Computed values

| Compound | Symmetry | Theory | Result |
|---|---|---|---|
| rhombohedral Pb$_{2}$SnHg$_{2}$Te$_{5}$ | R3m | SevenNet-l3i5 (machine-learned potential) | unit cell volume (hexagonal axes, 30 atoms) 972.1 Å³ |
| IrSb | P63/mmc | r2SCAN | unit cell volume 78.16 Å³; number of atoms in the cell 4 |
| rhombohedral LaAlH$_{6}$ | R-3m | BLYP | unit cell volume (hexagonal axes) 240.3 Å³; number of atoms in the cell 24 |
| cubic NbCo$_{2}$Pt | Fm-3m | PBEsol | unit cell volume 207.6 Å³; number of atoms in the cell 16 |
| triclinic AlGa$_{3}$Se$_{8}$ | P1 | r²SCAN+D3(BJ) | unit cell volume 309.2 Å³; number of formula units Z 1 |
| monoclinic PdTi$_{3}$Ge$_{2}$Si$_{2}$ | Pm | MACE-MPA-0 (machine-learned potential) | unit cell volume 129.5 Å³; number of atoms in the cell 8 |
| rhombohedral In$_{2}$ScAlO$_{6}$ | R3 | MACE-MPA-0 (machine-learned potential) | unit cell volume (hexagonal axes, 30 atoms) 348.0 Å³ |
| Ag2Ga3 | P-3m1 | SCAN | unit cell volume 91.68 Å³; number of atoms in the cell 5; volume per atom 18.34 Å³ |
| W3Zn2CdGa6 | Fmmm | r2SCAN | unit cell volume (48 atoms) 726.3 Å³; volume per atom 15.13 Å³ |
| wurtzite CuCl | P6$_{3}$mc | PET-OMat-S (machine-learned potential) | unit cell volume (Z = 2) 78.84 Å³ |
| rhombohedral ScHf$_{2}$Ru$_{9}$ | R-3m | r2SCAN | unit cell volume (hexagonal axes) 578.0 Å³; number of formula units Z 3 |
| orthorhombic NaLaGe$_{2}$ | Cmcm | PBE | unit cell volume (Z = 4) 426.9 Å³ |
| tetragonal MgPd$_{2}$Ga$_{2}$ | P4/mbm | r2SCAN | unit cell volume 156.6 Å³; number of formula units Z 2; volume per atom 15.66 Å³ |
| tetragonal Zn$_{2}$PBr | I-42d | r2SCAN | unit cell volume 374.9 Å³; number of atoms in the cell 16 |
| tetragonal ScTi$_{2}$Co$_{3}$ | P4/mmm | r²SCAN+rVV10 | unit cell volume (Z = 1) 80.96 Å³; volume per atom 13.49 Å³ |
| triclinic C$_{14}$H$_{15}$Cl$_{2}$N$_{3}$Zn | P-1 | r²SCAN+rVV10 | unit cell volume 746.2 Å³; number of formula units Z 2 |
| tetragonal LaTa$_{2}$Ge$_{2}$ | I4/mmm | MACE-MPA-0 (machine-learned potential) | unit cell volume (Z = 2) 210.1 Å³ |
| Pt2ZrS4Te2 | P3m1 | vdW-DF3-opt2 | unit cell volume 193.8 Å³; number of atoms in the cell 9 |
| orthorhombic Li$_{5}$MoBr$_{8}$ | Cmmm | r²SCAN+U | unit cell volume 663.6 Å³; number of formula units Z 2; volume per atom 23.70 Å³ |
| Pb6Ge4Te5S5 | R3m | PBE | unit cell volume (hexagonal axes) 1687 Å³; number of atoms in the cell 60 |
| Cs3Sc2Sb3 | P-62m | r2SCAN | unit cell volume 380.5 Å³; number of formula units Z 1 |
| BaTiV2O8 | C2/m | r2SCAN | unit cell volume 368.3 Å³; number of formula units Z 2; volume per atom 15.35 Å³ |
| monoclinic Sr$_{2}$CaGeTe$_{4}$ | P2/m | PBEsol | unit cell volume (8 atoms) 259.1 Å³ |
| tetragonal Na$_{3}$Zr$_{3}$In$_{2}$C$_{2}$ | P-4m2 | r2SCAN | unit cell volume 199.0 Å³; number of formula units Z 1 |